* NiWO₄ (nickel tungstate) (P2/c), transition: Néel: HSE06 fit to orders, Monte Carlo Néel temperature TN from a fit to HSE06 energies of magnetic orderings 31 K; vs expt.: Néel temperature 67 K (wolframite)